Simulation summary

orthorhombic perovskite BaPbO₃, electrons / HSE06 with spin–orbit coupling / Seebeck coefficient at 900 K (doping 1e+19 per cm³): -210 μV/K / Seebeck coefficient at 900 K (doping 1e+20 per cm³): -123 μV/K
MgTi₂O₂(PO₄)₂ (P2₁/c) / r2SCAN / bulk modulus: 113 GPa
betaII-Li₂MnSiO₄, 300 K / r2SCAN+U / median speed (heat carriers along the worst direction): 2.5 km/s / median lifetime (heat carriers along the worst direction): 18 ps
SrAs (P6̄2m) / r2SCAN+rVV10 / bulk modulus: 45 GPa
Co(VO)₂(PO₄)₂·4H₂O (P1̄) / r2SCAN+U / mean on site force constant (Co): 197 N/m / mean on site force constant (V): 575 N/m / mean on site force constant (H): 266 N/m / mean on site force constant (P): 987 N/m / mean on site force constant (O): 408 N/m
Mg₂VO₃ (P3̄m1), 600 K / r2SCAN+U / frequency below which heat is carried (50%): 191 cm-1 / frequency below which heat is carried (90%): 360 cm-1
Cu3ZnGe (R-3m) / r2SCAN / states at the Fermi level per eV per atom of its element (Cu 3d): 0.081 / states at the Fermi level per eV per atom of its element (Zn 3d): 0.004 / states at the Fermi level per eV per atom of its element (Ge 4s): 0.047 / states at the Fermi level per eV per atom of its element (Ge 4p): 0.35
SnSO₄ (Pnma) / r2SCAN with spin–orbit coupling / valence spin splitting: 0.00 meV / valence spin splitting coefficient α: 0.00 eV Å / conduction spin splitting: 0.00 meV / conduction spin splitting coefficient α: 0.00 eV Å